PBEsol+DMFT at 600 K with J = 1.2 eV gives ZrVO4 [P2/c] (j: 1.2, double counting: following, bands: pbesol, kelvin: 600) a minimum of the magnetic-ion character at the VBM and at the CBM (DMFT, 0 if gapless or if the gap is set by a wide band) of 0.00 %. r2SCAN+DMFT at 600 K gives V2B2O5 [P21/c] a minimum of the magnetic-ion character at the VBM and at the CBM (DMFT, 0 if gapless or if the gap is set by a wide band) of 64 %. r2SCAN+DMFT at 600 K with a fixed double counting predicts that Ti2PdC [P63/mmc] has a minimum of the magnetic-ion character at the VBM and at the CBM (DMFT, 0 if gapless or if the gap is set by a wide band) of 0.00 %. PBEsol+DMFT at 600 K with a fixed double counting gives Ti6MnC6N [R-3] (double counting: fixed, bands: pbesol, kelvin: 600) a minimum of the magnetic-ion character at the VBM and at the CBM (DMFT, 0 if gapless or if the gap is set by a wide band) of 0.00 %. PBEsol+DMFT at 600 K with a fixed double counting predicts that CaLaNi4Pt6 [P6/mmm] (double counting: fixed, kelvin: 600) has a minimum of the magnetic-ion character at the VBM and at the CBM (DMFT, 0 if gapless or if the gap is set by a wide band) of 0.00 %. PBEsol+DMFT at 600 K predicts that Cu2SiO4 [Fddd] has a minimum of the magnetic-ion character at the VBM and at the CBM (DMFT, 0 if gapless or if the gap is set by a wide band) of 66 %. PBEsol+DMFT at 600 K with a fixed double counting gives Ti4Cr2Ge5 [Ibam] (double counting: fixed, bands: pbesol, kelvin: 600) a minimum of the magnetic-ion character at the VBM and at the CBM (DMFT, 0 if gapless or if the gap is set by a wide band) of 0.00 %. PBEsol+DMFT at 600 K with U = 5.8 eV and a fixed double counting gives Ta15MnC16 [Im-3m] (u: 5.8, double counting: fixed, bands: pbesol, kelvin: 600) a minimum of the magnetic-ion character at the VBM and at the CBM (DMFT, 0 if gapless or if the gap is set by a wide band) of 0.00 %. PBEsol+DMFT at 600 K with a fixed double counting predicts that In2HfTi2Mo4S14 [P312] (double counting: fixed, bands: pbesol, kelvin: 600) has a minimum of the magnetic-ion character at the VBM and at the CBM (DMFT, 0 if gapless or if the gap is set by a wide band) of 0.00 %. PBEsol+DMFT at 600 K with J = 0.43 eV and a fixed double counting gives Nb2CoB2 [P4/mbm] (j: 0.43, double counting: fixed, bands: pbesol, kelvin: 600) a minimum of the magnetic-ion character at the VBM and at the CBM (DMFT, 0 if gapless or if the gap is set by a wide band) of 0.00 %. PBEsol+DMFT at 600 K with a fixed double counting predicts that Fe7Ni5 [Cmmm] has a minimum of the magnetic-ion character at the VBM and at the CBM (DMFT, 0 if gapless or if the gap is set by a wide band) of 0.00 % and a mean persistent Fe moment (DMFT) of 2.07 Bohr magnetons. PBEsol+DMFT at 600 K with J = 0 eV and a fixed double counting predicts that Mn3Co8Si5 [Pm-3m] (j: 0.0, double counting: fixed, bands: pbesol, kelvin: 600) has a minimum of the magnetic-ion character at the VBM and at the CBM (DMFT, 0 if gapless or if the gap is set by a wide band) of 0.00 %. PBEsol+DMFT at 600 K with a fixed double counting gives Cr3Ni3C [Fd-3m] (double counting: fixed, bands: pbesol, kelvin: 600) a minimum of the magnetic-ion character at the VBM and at the CBM (DMFT, 0 if gapless or if the gap is set by a wide band) of 0.00 %. PBEsol+DMFT at 600 K with a fixed double counting predicts that La6Co5GeC5 [Pmmm] has a minimum of the magnetic-ion character at the VBM and at the CBM (DMFT, 0 if gapless or if the gap is set by a wide band) of 0.00 %. PBEsol+DMFT at 600 K with a fixed double counting gives Mn2Ge [P63/mmc] a minimum of the magnetic-ion character at the VBM and at the CBM (DMFT, 0 if gapless or if the gap is set by a wide band) of 0.00 % and a mean persistent Mn moment (DMFT) of 3.01 Bohr magnetons. PBEsol+DMFT at 600 K with a fixed double counting gives Ti2Fe2GaC3 [P63/mmc] (double counting: fixed, bands: pbesol, kelvin: 600) a minimum of the magnetic-ion character at the VBM and at the CBM (DMFT, 0 if gapless or if the gap is set by a wide band) of 0.00 %. r2SCAN+DMFT at 600 K with U = 6.9 eV, J = 0.88 eV and a fixed double counting predicts that V6IrSi [Pm-3] (u: 6.9, j: 0.88, double counting: fixed, bands: r2scan, kelvin: 600) has a minimum of the magnetic-ion character at the VBM and at the CBM (DMFT, 0 if gapless or if the gap is set by a wide band) of 0.00 %. r2SCAN+DMFT at 600 K with a fixed double counting gives A15 Nb3Si [Pm-3n] a minimum of the magnetic-ion character at the VBM and at the CBM (DMFT, 0 if gapless or if the gap is set by a wide band) of 0.00 %. PBEsol+DMFT at 600 K with a fixed double counting gives Nb2Fe [Pmmm] (double counting: fixed, bands: pbesol, kelvin: 600) a minimum of the magnetic-ion character at the VBM and at the CBM (DMFT, 0 if gapless or if the gap is set by a wide band) of 0.00 %. PBEsol+DMFT at 600 K with a fixed double counting predicts that TiFeCoGe [F-43m] (double counting: fixed, bands: pbesol, kelvin: 600) has a minimum of the magnetic-ion character at the VBM and at the CBM (DMFT, 0 if gapless or if the gap is set by a wide band) of 0.00 %. PBEsol+DMFT at 600 K predicts that BaCoN [Pnma] (double counting: following, bands: pbesol, kelvin: 600) has a minimum of the magnetic-ion character at the VBM and at the CBM (DMFT, 0 if gapless or if the gap is set by a wide band) of 0.00 %. r2SCAN+DMFT at 600 K with a fixed double counting predicts that molybdenum iron boride [P4/mbm] (double counting: fixed, bands: r2scan, kelvin: 600) has a minimum of the magnetic-ion character at the VBM and at the CBM (DMFT, 0 if gapless or if the gap is set by a wide band) of 0.00 %. PBEsol+DMFT at 600 K with a fixed double counting predicts that ullmannite-type PdSbS [P213] has a minimum of the magnetic-ion character at the VBM and at the CBM (DMFT, 0 if gapless or if the gap is set by a wide band) of 0.00 %. PBEsol+DMFT at 600 K with a fixed double counting predicts that VCoP [Pnma] (double counting: fixed, kelvin: 600) has a minimum of the magnetic-ion character at the VBM and at the CBM (DMFT, 0 if gapless or if the gap is set by a wide band) of 0.00 %.